Computed values

NaAgAs (space group P63/mmc); PET-MAD-S 1.6 (machine-learned potential); conventional cell volume (6 atoms): 114.4 Å³
BiRbK₂ (space group Fm3̄m); DFT-r2SCAN; conventional cell volume: 655.9 Å³; number of atoms in the cell: 16; volume per atom: 40.99 Å³